{"compound": "Na2PdCl5", "space_group": "P-1, triclinic", "method": "r2SCAN+rVV10", "splitting between the lowest and next conduction bands at the conduction band minimum [eV]": 0.25, "vertical energy spacing from the valence band edge to the next band below [eV]": 0.21}